| crystal | symmetry | functional | result |
|---|---|---|---|
| Tb3CuGeSe7 | P63 | r²SCAN | cell volume 564.0 Å³; number of formula units Z 2 |
| InBaF₃ | Pm3̄m, no. 221 | SevenNet-0 (machine-learned potential) | cell volume 111.7 Å³; number of atoms in the cell 5 |
| Hf₂N₂Te | P6₃/mmc, no. 194 | PET-OMAD-S (machine-learned potential) | cell volume (10 atoms) 159.9 Å³; volume per atom 15.99 Å³ |
| AuAg₃In | R3m, no. 160 | r²SCAN | cell volume (hexagonal axes, 15 atoms) 278.2 Å³ |
| LiCuCl₂ | R3̄m, no. 166 | PBE | cell volume (hexagonal axes) 205.2 Å³; number of atoms in the cell 12 |
| Al4AsSb3 | P3m1 | MACE-MPA-0 (machine-learned potential) | cell volume 225.6 Å³; number of formula units Z 1 |
| CuZn₃O₄ | P3m1, no. 156 | PBEsol | cell volume 93.55 Å³; number of formula units Z 1; volume per atom 11.69 Å³ |
| Ca4CdPb2 | R-3m | PET-MAD-S 1.6 (machine-learned potential) | cell volume (hexagonal axes, 21 atoms) 670.1 Å³ |
| Bi₂TaSbO₈ | P1̄, no. 2 | HSE06 | cell volume (Z = 1) 164.2 Å³ |
| YAl₇N₈ | Pmc2₁, no. 26 | r²SCAN | cell volume (32 atoms) 358.7 Å³ |
| TlCuO2 | P63/mmc | PBEsol | cell volume 122.3 Å³; number of atoms in the cell 8 |
| Ni3Ir | Immm | r²SCAN | cell volume (Z = 2) 92.56 Å³ |
| Ba₄SrAu | P2₁/m, no. 11 | PBEsol | cell volume 596.0 Å³; number of formula units Z 2; volume per atom 49.66 Å³ |
| TeCl₄ | I4₁/amd, no. 141 | r²SCAN+D3(BJ) | cell volume 2343 Å³; number of atoms in the cell 80; volume per atom 29.29 Å³ |
| ScRhNiIn | F4̄3m, no. 216 | HSE06 | cell volume 253.8 Å³; number of atoms in the cell 16 |
| NaIn₂GaI₄ | P2/m, no. 10 | r²SCAN | cell volume (8 atoms) 309.1 Å³; volume per atom 38.64 Å³ |
| In₆AlP₃Sb₄ | R3m, no. 160 | PET-OMat-S (machine-learned potential) | cell volume (hexagonal axes, Z = 3) 1309 Å³; volume per atom 31.17 Å³ |
| Cs₂ZrI₆ | Fm3̄m, no. 225 | r²SCAN | cell volume 1655 Å³; number of formula units Z 4 |
| La4Y2Ge3Se3 | C2/m | PBEsol | cell volume (24 atoms) 650.5 Å³ |
| Co₃CuO | Pm3̄m, no. 221 | PET-OMat-S (machine-learned potential) | cell volume (5 atoms) 60.77 Å³ |
| CrRu₂Zn | P4/mmm, no. 123 | MACE-MPA-0 (machine-learned potential) | cell volume 53.70 Å³; number of formula units Z 1; volume per atom 13.43 Å³ |
| TlBiCl4 | Cmmm | PBEsol | cell volume 409.7 Å³; number of atoms in the cell 12; volume per atom 34.14 Å³ |
| Hf₃TiC₂N₂ | Pmm2, no. 25 | MACE-MPA-0 (machine-learned potential) | cell volume 92.50 Å³; number of atoms in the cell 8 |
| GeAs2Te4 | Pmn21 | rev-vdW-DF2 | cell volume (Z = 4) 789.9 Å³ |